First-principles data

DFT-r2SCAN predicts that Au6Cu2Pt in C2/m has a C_abs/V of a small sphere in water (400–700 nm) of 24 μm²/μm³ and a C_abs/V of a small sphere in water (700–1350 nm) of 4.3 μm²/μm³. DFT-r2SCAN predicts that TmAu in Cmcm has a C_abs/V of a small sphere in water (400–700 nm) of 30 μm²/μm³ and a C_abs/V of a small sphere in water (700–1350 nm) of 4.5 μm²/μm³. DFT-r2SCAN predicts that GaCuIrMg in F-43m has a C_abs/V of a small sphere in water (400–700 nm) of 26 μm²/μm³ and a C_abs/V of a small sphere in water (700–1350 nm) of 3.6 μm²/μm³. DFT-r2SCAN predicts that Rh4Fe3Sc in P4/mmm has a C_abs/V of a small sphere in water (400–700 nm) of 9.9 μm²/μm³ and a C_abs/V of a small sphere in water (700–1350 nm) of 3.4 μm²/μm³. DFT-r2SCAN gives CaPt2GaAl in I-4m2 a C_abs/V of a small sphere in water (400–700 nm) of 29 μm²/μm³ and a C_abs/V of a small sphere in water (700–1350 nm) of 3.8 μm²/μm³. DFT-r2SCAN predicts that ScLa2S3 in P-3m1 has a C_abs/V of a small sphere in water (400–700 nm) of 46 μm²/μm³ and a C_abs/V of a small sphere in water (700–1350 nm) of 8.5 μm²/μm³. DFT-r2SCAN gives Mn2U in Fd-3m a C_abs/V of a small sphere in water (400–700 nm) of 11 μm²/μm³ and a C_abs/V of a small sphere in water (700–1350 nm) of 2.6 μm²/μm³. DFT-r2SCAN predicts that ScCa2S3 in P-3m1 has a C_abs/V of a small sphere in water (400–700 nm) of 7.5 μm²/μm³ and a C_abs/V of a small sphere in water (700–1350 nm) of 24 μm²/μm³. DFT-r2SCAN gives ZrCoSi3 in Cmmm a C_abs/V of a small sphere in water (400–700 nm) of 11 μm²/μm³ and a C_abs/V of a small sphere in water (700–1350 nm) of 5.3 μm²/μm³. DFT-r2SCAN gives InZn2Sc in P4/mmm a C_abs/V of a small sphere in water (400–700 nm) of 16 μm²/μm³ and a C_abs/V of a small sphere in water (700–1350 nm) of 6.2 μm²/μm³. DFT-r2SCAN gives CuAgZn2 in I-4m2 a C_abs/V of a small sphere in water (400–700 nm) of 18 μm²/μm³ and a C_abs/V of a small sphere in water (700–1350 nm) of 1.6 μm²/μm³. DFT-r2SCAN predicts that La2Zn2Sn in Cmmm has a C_abs/V of a small sphere in water (400–700 nm) of 17 μm²/μm³ and a C_abs/V of a small sphere in water (700–1350 nm) of 6.2 μm²/μm³. DFT-r2SCAN predicts that AgPd8Ba3 in R3m has a C_abs/V of a small sphere in water (400–700 nm) of 16 μm²/μm³ and a C_abs/V of a small sphere in water (700–1350 nm) of 6.0 μm²/μm³. DFT-r2SCAN predicts that Ga5CuSc6 in Cmmm has a C_abs/V of a small sphere in water (400–700 nm) of 14 μm²/μm³ and a C_abs/V of a small sphere in water (700–1350 nm) of 3.5 μm²/μm³. DFT-r2SCAN predicts that CuNbZr in P4/nmm has a C_abs/V of a small sphere in water (400–700 nm) of 11 μm²/μm³ and a C_abs/V of a small sphere in water (700–1350 nm) of 5.0 μm²/μm³. DFT-r2SCAN predicts that Au4Cu2Sr3 in C2/m has a C_abs/V of a small sphere in water (400–700 nm) of 24 μm²/μm³ and a C_abs/V of a small sphere in water (700–1350 nm) of 13 μm²/μm³.